Computed values

- LaCoNiAs2 [I-4m2], uniaxial [001] strain of -2%: optB86b-vdW net magnetic moment μ 0.10 μB per atom